Task: estimate the r2SCAN0 result for MgSiO$_3$ post-perovskite in #63.
Answer: cell volume V (20 atoms) 158.8 Å³ and volume per atom 7.940 Å³

Q: What does r²SCAN give for Mn$_2$BiAs in #187?
A: The cell volume V (4 atoms) is 84.20 Å³.

Task: estimate the r²SCAN result for delafossite AgInO$_2$ in #166.
Answer: cell volume V (hexagonal axes, 12 atoms) 177.0 Å³ and volume per atom 14.75 Å³

Task: estimate the r²SCAN result for RbScSiO$_4$ in #82.
Answer: cell volume V 261.8 Å³ and number of atoms in the cell 14

Task: estimate the r²SCAN result for Cu2NbO3 in P21/m.
Answer: cell volume V 153.8 Å³ and number of formula units Z 2

Q: What does r2SCAN+rVV10 give for Hf$_2$Co$_2$SnTe in #115?
A: The cell volume V is 108.7 Å³, the number of formula units Z is 1 and the volume per atom is 18.11 Å³.

Q: What does GGA-PBEsol give for InGaP2 in P3m1?
A: The cell volume V is 90.87 Å³ and the number of formula units Z is 1.

Task: estimate the GGA-PBE result for Sr2CrZn4Ge in Cmcm.
Answer: cell volume V (Z = 4) 709.8 Å³ and volume per atom 22.18 Å³

Q: What does PET-OMat-S (machine-learned potential) give for Ti$_3$V$_3$GeSi$_2$ in #189?
A: The cell volume V (Z = 1) is 133.2 Å³.

Q: What does GGA-PBE give for HfTa$_3$C$_4$ in #221?
A: The cell volume V (Z = 1) is 92.12 Å³.

Task: estimate the r2SCAN+rVV10 result for GeTe in #156.
Answer: cell volume V 61.78 Å³, number of atoms in the cell 2 and volume per atom 30.89 Å³

Task: estimate the r²SCAN result for Mn$_3$Co$_4$Ga in #139.
Answer: cell volume V (Z = 4) 367.5 Å³